Computed values

crystal & space group & method & remark & result \\
\hline
MgIr$_{2}$B$_{2}$ & Fddd & r2SCAN meta-GGA & - & volume of the conventional unit cell 547.6 Å³; number of atoms in the cell 40; volume per atom 13.69 Å³ \\
ordered KGa$_{0.5}$Al$_{0.5}$O$_{2}$ & I-4 & DFT (PBEsol) & - & cell volume 234.6 Å³; number of atoms in the cell 16 \\
CsMoO3F & P-421m & r2SCAN+rVV10 & - & unit-cell volume (Z = 4) 390.0 Å³ \\
Ta$_{2}$W$_{5}$ & C2/m & HSE06 hybrid DFT & - & conventional cell volume (Z = 2) 228.8 Å³ \\
Zr$_{5}$C$_{4}$O & R-3m & HSE12s & - & volume of the unit cell (hexagonal axes, Z = 3) 381.7 Å³; volume per atom 12.72 Å³ \\
Ti2Nb2Mo5 & Immm & r2SCAN meta-GGA & - & unit-cell volume 292.4 Å³; number of formula units Z 2 \\
SrCdSnSe$_{4}$ & Ama2 & r2SCAN+rVV10 & - & volume of the unit cell (28 atoms) 815.1 Å³; volume per atom 29.11 Å³ \\
zinc-blende InP & F-43m & r2SCAN meta-GGA & - & volume of the unit cell (8 atoms) 205.7 Å³ \\
ThGeTe & I4/mmm & r2SCAN meta-GGA & - & unit cell volume 329.4 Å³; number of formula units Z 4 \\
Pd$_{6}$SiSb$_{2}$ & P-62m & r2SCAN meta-GGA & - & unit cell volume (9 atoms) 148.0 Å³ \\
AgErSe$_{2}$ & R-3m & r2SCAN+rVV10 & - & unit cell volume (hexagonal axes) 280.1 Å³; number of formula units Z 3 \\
LaPt$_{3}$ & P6$_{3}$/mmc & r2SCAN meta-GGA & - & volume of the conventional unit cell 153.0 Å³; number of atoms in the cell 8; volume per atom 19.12 Å³ \\
InAlN$_{2}$ & R-3m & SCAN & - & cell volume (hexagonal axes) 124.6 Å³; number of formula units Z 3 \\
β-Ag$_{8}$SnSe$_{6}$ & - & DFT (PBEsol) & it relaxed far from the starting structure & cell volume (Z = 2) 665.1 Å³ \\
NbP & I41md & DFT-LDA & - & unit cell volume (Z = 4) 122.1 Å³; volume per atom 15.26 Å³ \\
zincblende CuI & - & PET-OMAD-S+D3(BJ) (machine-learned potential) & - & unit cell volume (8 atoms) 203.0 Å³; volume per atom 25.37 Å³ \\
AlB3N3P & Amm2 & SCAN & - & conventional cell volume 137.0 Å³; number of formula units Z 2; volume per atom 8.560 Å³ \\
ordered Si$_{0.5}$Sn$_{0.375}$Ge$_{0.125}$ & Pm-3m & DFT (PBE) & - & unit cell volume 172.4 Å³; number of atoms in the cell 8 \\
BaTh₂Pd₃P₃ & P6̄m2, hexagonal & r2SCAN meta-GGA & - & unit cell volume 195.5 Å³; number of atoms in the cell 9 \\
Mg$_{2}$Rh & I4/mmm & optB86b-vdW & - & unit cell volume (6 atoms) 101.6 Å³ \\
Sn$_{3}$S$_{2}$Te$_{4}$ & P3m1 & r2SCAN+D3(BJ) & - & unit cell volume 262.6 Å³; number of formula units Z 1 \\
Y2TiNbSi2 & P-4m2 & PET-OMat-S (machine-learned potential) & - & unit cell volume 124.1 Å³; number of formula units Z 1 \\
BaIn$_{2}$P$_{2}$ & P6$_{3}$/mmc & RPBE & - & unit cell volume 299.2 Å³; number of formula units Z 2 \\
W5Co2MnNi2 & P4/mmm & DFT (PBEsol) & - & unit-cell volume (10 atoms) 130.0 Å³ \\
TbP & Fm-3m & r2SCAN meta-GGA & - & volume of the unit cell 185.0 Å³; number of formula units Z 4; volume per atom 23.12 Å³ \\
pyrite PdSe$_{2}$ & - & SevenNet-0 (machine-learned potential) & - & cell volume 243.3 Å³; number of formula units Z 4 \\
LiPdH$_{3}$ & P6/mmm & r2SCAN meta-GGA & - & unit cell volume (Z = 3) 139.3 Å³ \\
NiCuAl$_{2}$ & P4/mmm & r2SCAN meta-GGA & - & unit cell volume 49.09 Å³; number of formula units Z 1 \\
Sc$_{8}$RuIr$_{2}$ & C2/m & r2SCAN meta-GGA & - & volume of the conventional unit cell 444.2 Å³; number of atoms in the cell 22 \\
Be$_{2}$Hg$_{6}$S$_{5}$Se$_{3}$ & P3m1 & r2SCAN meta-GGA & - & conventional cell volume 387.5 Å³; number of formula units Z 1; volume per atom 24.22 Å³ \\
CuCo3 & P-6m2 & DFT (PBE) & - & unit cell volume (4 atoms) 44.54 Å³ \\
KGeIF$_{2}$ & P2$_{1}$/m & r2SCAN+rVV10 & - & volume of the unit cell 260.0 Å³; number of atoms in the cell 10 \\